Compound & Space group & Method & Result \\
\hline
spinel Co$_{2}$MnS$_{4}$ & - & DFT-r2SCAN & rms atomic displacement of cobalt per Cartesian direction at 298 K 0.066 Å; rms atomic displacement of manganese per Cartesian direction at 298 K 0.081 Å; rms atomic displacement of sulfur per Cartesian direction at 298 K 0.074 Å \\
MoO$_{6}$ScW & #163 & r2SCAN+U & rms atomic displacement of scandium per Cartesian direction at 298 K 0.072 Å; rms atomic displacement of tungsten per Cartesian direction at 298 K 0.055 Å; rms atomic displacement of molybdenum per Cartesian direction at 298 K 0.054 Å; rms atomic displacement of oxygen per Cartesian direction at 298 K 0.072 Å \\
Ca$_{2}$CdP$_{2}$ & #36 & DFT-r2SCAN & rms atomic displacement of calcium per Cartesian direction at 298 K 0.106 Å; rms atomic displacement of cadmium per Cartesian direction at 298 K 0.099 Å; rms atomic displacement of phosphorus per Cartesian direction at 298 K 0.095 Å \\
2H-NbSe$_{2}$ & - & r2SCAN+rVV10 & rms atomic displacement of niobium per Cartesian direction at 298 K 0.082 Å; rms atomic displacement of selenium per Cartesian direction at 298 K 0.089 Å \\
K$_{2}$S$_{3}$Te & #14 & r2SCAN+rVV10 & rms atomic displacement of potassium per Cartesian direction at 298 K 0.168 Å; rms atomic displacement of tellurium per Cartesian direction at 298 K 0.152 Å; rms atomic displacement of sulfur per Cartesian direction at 298 K 0.162 Å \\
Mn(SeO3)2 & P21/c & r2SCAN+U & rms atomic displacement of manganese per Cartesian direction at 298 K 0.074 Å; rms atomic displacement of selenium per Cartesian direction at 298 K 0.085 Å; rms atomic displacement of oxygen per Cartesian direction at 298 K 0.099 Å \\
Gd2Si2O7 & P-1 & DFT-r2SCAN & rms atomic displacement of gadolinium per Cartesian direction at 298 K 0.075 Å; rms atomic displacement of silicon per Cartesian direction at 298 K 0.066 Å; rms atomic displacement of oxygen per Cartesian direction at 298 K 0.088 Å \\
Gd3FeO6 & Cmc21 & r2SCAN+U & rms atomic displacement of gadolinium per Cartesian direction at 298 K 0.066 Å; rms atomic displacement of iron per Cartesian direction at 298 K 0.070 Å; rms atomic displacement of oxygen per Cartesian direction at 298 K 0.080 Å \\